r2SCANh gives Ba₃HfTa₄O₁₅ in Pc a total magnetization of 0.00 μB per formula unit.

HSE06 hybrid DFT predicts that Zn₂AuAlS₄ in I4̄2m has a magnetic moment of 0.00 μB/formula unit.

r2SCAN meta-GGA gives CsMg₄Ga₄AlTe₁₂ in P1 a magnetic moment of 0.00 μB per formula unit.

r2SCAN-L predicts that MnIr₃Pd in Imm2 (remark: not the ground state) has a total magnetic moment of 2.55 μB/formula unit.

r2SCAN meta-GGA gives KLiHg₂As₂ in P3̄m1 a net magnetisation per formula unit of 0.00 Bohr magnetons.

r2SCAN meta-GGA predicts that Sc2TaMn5B2 in P4/mbm has a magnetic moment of 9.66 μB/formula unit.

r2SCAN meta-GGA gives CuAl3As2Se2 in P-4m2 a total spin moment of 0.00 μB/formula unit.

r2SCAN meta-GGA gives Ta2ZnC in P63/mmc a total magnetization of 0.00 μB per formula unit.

DFT (PBE) predicts that LuTa₂B₄ in Immm has a magnetic moment of 0.00 μB per formula unit.

r2SCAN meta-GGA predicts that Sr2Mn2ZnP2O2 in I4/mmm has a net moment per formula unit of 0.00 μB.

r2SCAN meta-GGA gives Rb2Li2PbO4 in C2/m a magnetic moment of 0.00 μB/formula unit.

r2SCAN meta-GGA gives InSe in I4/mmm a total magnetic moment of 0.00 μB per formula unit.